Simulation summary

Ti-Cr-Mn compound TiCrMn2 (#123) by r2SCAN → reflectance (λ = 450 nm) 40 %, reflectance (λ = 550 nm) 42 %, reflectance (λ = 633 nm) 45 %, reflectance (λ = 650 nm) 46 %
yttrium tin selenide Y6SnSe5 (#12) by r2SCAN+rVV10 → reflectance (λ = 450 nm) 31 %, reflectance (λ = 550 nm) 28 %, reflectance (λ = 633 nm) 22 %, reflectance (λ = 650 nm) 21 %
Ca-Mg-Ni compound CaMgNi (#62) by r2SCAN → reflectance (λ = 450 nm) 65 %, reflectance (λ = 550 nm) 66 %, reflectance (λ = 633 nm) 64 %, reflectance (λ = 650 nm) 64 %
titanium molybdenum phosphide TiMoP (#189) by r2SCAN → reflectance (λ = 450 nm) 56 %, reflectance (λ = 550 nm) 59 %, reflectance (λ = 633 nm) 60 %, reflectance (λ = 650 nm) 59 %
lutetium iron antimonide Lu6FeSb2 (#189) by r2SCAN → reflectance (λ = 450 nm) 41 %, reflectance (λ = 550 nm) 42 %, reflectance (λ = 633 nm) 43 %, reflectance (λ = 650 nm) 44 %
Pd3AuZn8 (C2/m) by r2SCAN → reflectance (λ = 450 nm) 49 %, reflectance (λ = 550 nm) 59 %, reflectance (λ = 633 nm) 66 %, reflectance (λ = 650 nm) 68 %
Li6Ir2Ge (R-3m) by r2SCAN → reflectance (λ = 450 nm) 57 %, reflectance (λ = 550 nm) 57 %, reflectance (λ = 633 nm) 56 %, reflectance (λ = 650 nm) 56 %
Pd-Sn-Bi compound Pd2SnBi (#57) by r2SCAN → reflectance (λ = 450 nm) 59 %, reflectance (λ = 550 nm) 68 %, reflectance (λ = 633 nm) 76 %, reflectance (λ = 650 nm) 76 %
yttrium iridium phosphide Y2IrP (#38) by r2SCAN → reflectance (λ = 450 nm) 49 %, reflectance (λ = 550 nm) 51 %, reflectance (λ = 633 nm) 45 %, reflectance (λ = 650 nm) 44 %
thallium cadmium molybdenum fluoride Tl2CdMoF6 (#225) by r2SCAN+U → reflectance (λ = 450 nm) 2 %, reflectance (λ = 550 nm) 8 %, reflectance (λ = 633 nm) 23 %, reflectance (λ = 650 nm) 25 %
nickel aluminum silicide Ni4AlSi3 (#146) by r2SCAN → reflectance (λ = 450 nm) 54 %, reflectance (λ = 550 nm) 55 %, reflectance (λ = 633 nm) 55 %, reflectance (λ = 650 nm) 54 %
Y2AuZn3Al4 (P-4m2) by r2SCAN → reflectance (λ = 450 nm) 54 %, reflectance (λ = 550 nm) 56 %, reflectance (λ = 633 nm) 53 %, reflectance (λ = 650 nm) 52 %
V3Cr2Fe (P4/mmm) by r2SCAN → reflectance (λ = 450 nm) 58 %, reflectance (λ = 550 nm) 53 %, reflectance (λ = 633 nm) 53 %, reflectance (λ = 650 nm) 53 %
Fe-Co compound Fe5Co2 (#139) by r2SCAN → reflectance (λ = 450 nm) 51 %, reflectance (λ = 550 nm) 52 %, reflectance (λ = 633 nm) 55 %, reflectance (λ = 650 nm) 55 %
magnesium palladium platinum phosphide Mg2Pd4Pt2P (#139) by r2SCAN → reflectance (λ = 450 nm) 50 %, reflectance (λ = 550 nm) 51 %, reflectance (λ = 633 nm) 60 %, reflectance (λ = 650 nm) 62 %
ZrPd2 (I4/mmm) by r2SCAN → reflectance (λ = 450 nm) 43 %, reflectance (λ = 550 nm) 39 %, reflectance (λ = 633 nm) 38 %, reflectance (λ = 650 nm) 38 %
Pt-Cu-Au compound PtCu2Au5 (#55) by r2SCAN → reflectance (λ = 450 nm) 53 %, reflectance (λ = 550 nm) 60 %, reflectance (λ = 633 nm) 66 %, reflectance (λ = 650 nm) 67 %
Ca-La-Ni-Ga compound Ca2LaNi4Ga2 (#12) by r2SCAN → reflectance (λ = 450 nm) 54 %, reflectance (λ = 550 nm) 55 %, reflectance (λ = 633 nm) 56 %, reflectance (λ = 650 nm) 57 %
La-In compound LaIn (#63) by r2SCAN → reflectance (λ = 450 nm) 45 %, reflectance (λ = 550 nm) 53 %, reflectance (λ = 633 nm) 52 %, reflectance (λ = 650 nm) 51 %
Sc-Hf-Al compound Sc2HfAl6 (#191) by r2SCAN → reflectance (λ = 450 nm) 52 %, reflectance (λ = 550 nm) 48 %, reflectance (λ = 633 nm) 49 %, reflectance (λ = 650 nm) 50 %
Zr2Ta3Mo (R-3m) by r2SCAN → reflectance (λ = 450 nm) 61 %, reflectance (λ = 550 nm) 60 %, reflectance (λ = 633 nm) 58 %, reflectance (λ = 650 nm) 58 %
SrAu2ZnGe (Imm2) by r2SCAN → reflectance (λ = 450 nm) 62 %, reflectance (λ = 550 nm) 65 %, reflectance (λ = 633 nm) 59 %, reflectance (λ = 650 nm) 58 %
lanthanum magnesium nickel antimonide La2MgNi3Sb4 (#115) by r2SCAN → reflectance (λ = 450 nm) 43 %, reflectance (λ = 550 nm) 49 %, reflectance (λ = 633 nm) 50 %, reflectance (λ = 650 nm) 50 %
N1 O1 Sn2 Sr6 (#225) by r2SCAN+rVV10 → reflectance (λ = 450 nm) 30 %, reflectance (λ = 550 nm) 29 %, reflectance (λ = 633 nm) 25 %, reflectance (λ = 650 nm) 24 %
Sc-Ti-Ni compound ScTi2Ni9 (#123) by r2SCAN → reflectance (λ = 450 nm) 65 %, reflectance (λ = 550 nm) 65 %, reflectance (λ = 633 nm) 67 %, reflectance (λ = 650 nm) 67 %
yttrium gallium germanide Y5Ga2Ge (#140) by r2SCAN → reflectance (λ = 450 nm) 35 %, reflectance (λ = 550 nm) 41 %, reflectance (λ = 633 nm) 54 %, reflectance (λ = 650 nm) 56 %
P1 S2 Se3 Sn6 (#12) by r2SCAN+rVV10 → reflectance (λ = 450 nm) 66 %, reflectance (λ = 550 nm) 62 %, reflectance (λ = 633 nm) 57 %, reflectance (λ = 650 nm) 57 %
zirconium palladium germanide Zr2PdGe2 (#12) by r2SCAN → reflectance (λ = 450 nm) 45 %, reflectance (λ = 550 nm) 50 %, reflectance (λ = 633 nm) 51 %, reflectance (λ = 650 nm) 51 %
SrPt4Si4 (I4/m) by r2SCAN → reflectance (λ = 450 nm) 48 %, reflectance (λ = 550 nm) 41 %, reflectance (λ = 633 nm) 37 %, reflectance (λ = 650 nm) 37 %
palladium rhodium oxide PdRhO2 (#166) by r2SCAN → reflectance (λ = 450 nm) 35 %, reflectance (λ = 550 nm) 34 %, reflectance (λ = 633 nm) 38 %, reflectance (λ = 650 nm) 38 %
Sc-Ni-Cu compound ScNi6Cu6 (#71) by r2SCAN → reflectance (λ = 450 nm) 59 %, reflectance (λ = 550 nm) 58 %, reflectance (λ = 633 nm) 62 %, reflectance (λ = 650 nm) 62 %
La-Ir-In-Sn compound La2Ir4InSn3 (#115) by r2SCAN → reflectance (λ = 450 nm) 49 %, reflectance (λ = 550 nm) 50 %, reflectance (λ = 633 nm) 49 %, reflectance (λ = 650 nm) 49 %